copper(II) chromate (space group Pnma, orthorhombic) / r2SCAN+rVV10 / unit cell volume: 282.0 Å³ / number of formula units Z: 4 / volume per atom: 11.75 Å³
Ag3PdAu2Sn8 (space group Pm, monoclinic) / DFT-r2SCAN / volume of the conventional unit cell (Z = 1): 329.2 Å³
LiAgAl2Se4 (space group I-4, tetragonal) / DFT-HSE06 / unit-cell volume: 383.9 Å³ / number of atoms in the cell: 16
YRu2RhB2 (space group Cmmm, orthorhombic) / DFT-r2SCAN / conventional cell volume: 156.7 Å³ / number of formula units Z: 2
Sc2Sb (space group P4/nmm) / DFT-HSE06 / volume of the unit cell: 138.2 Å³ / number of atoms in the cell: 6 / volume per atom: 23.03 Å³
Ag12Cu4TeBr15 (space group I-43m, cubic) / DFT-r2SCAN / unit-cell volume: 1821 Å³ / number of formula units Z: 2
Fe3Co2Ni (space group P-3m1, trigonal) / DFT-PBEsol / volume of the unit cell: 65.73 Å³ / number of formula units Z: 1
Eu2Ir3Zn10 (space group P4/mbm, tetragonal) / PBE+U / conventional cell volume: 538.2 Å³ / number of atoms in the cell: 30
MgY2SiO6 (space group R-3, rhombohedral) / PET-OMat-S (machine-learned potential) / cell volume V (hexagonal axes): 317.1 Å³ / number of formula units Z: 3
bismuth oxide (space group P-3m1, trigonal) / PBE+D3(BJ) / unit cell volume: 78.99 Å³ / number of atoms in the cell: 5 / volume per atom: 15.80 Å³
PuRh2Si2 (space group I4/mmm, tetragonal) / MACE-MPA-0 (machine-learned potential) (remark: not the ground state) / unit cell volume (Z = 2): 168.4 Å³
eta-AuSn4 (space group Ccce, orthorhombic) / SevenNet-0 (machine-learned potential) / volume of the conventional unit cell: 529.8 Å³ / number of formula units Z: 4
K2SiH6 (space group Fm-3m) / DFT-PBEsol / unit-cell volume (36 atoms): 447.6 Å³
FePtAgNi5 (space group P4/mmm, tetragonal) / DFT-r2SCAN / unit cell volume (Z = 1): 97.54 Å³
bcc tantalum / RPBE / unit cell volume (2 atoms): 37.30 Å³ / volume per atom: 18.65 Å³
HfZr3O8 (space group P-4m2, tetragonal) / DFT-r2SCAN / cell volume V (12 atoms): 134.6 Å³ / volume per atom: 11.21 Å³
Zr5Ir3B (space group P6_3/mcm, hexagonal) / DFT-r2SCAN / unit cell volume (Z = 2): 318.8 Å³
Er3Mn2Co7 (space group R-3m, rhombohedral) / DFT-r2SCAN / unit cell volume (hexagonal axes): 531.4 Å³ / number of atoms in the cell: 36 / volume per atom: 14.76 Å³
HfNi2Si2 (space group Fmmm, orthorhombic) / DFT-HSE06 / unit cell volume: 267.3 Å³ / number of formula units Z: 4
antifluorite magnesium germanide (space group Fm-3m, cubic) / vdW-DF2 / volume of the conventional unit cell (12 atoms): 273.2 Å³
Ga5PAs4 (space group Imm2, orthorhombic) / GFN1-xTB (tight binding) / volume of the unit cell: 473.7 Å³ / number of formula units Z: 2
zirconium monoxide (space group P4/nmm, tetragonal) / r2SCAN-L / volume of the conventional unit cell (4 atoms): 51.66 Å³
gold (space group Fm-3m, cubic) / DFT-PBE / unit cell volume (4 atoms): 72.87 Å³
Sc4Co6InGa (space group P-3m1, trigonal) / PET-OMat-S (machine-learned potential) / unit-cell volume: 179.3 Å³ / number of formula units Z: 1